Simulation summary

[DFT-r2SCAN] LaMg2Cu2 (space group C2/m, #12): energy above hull = 13 meV/atom, cohesive energy = 3.18 eV/atom, states at Fermi level = 0.49 per eV per atom, unenhanced Sommerfeld coefficient = 5.70 mJ/(mol K²), density = 4.80 g/cm³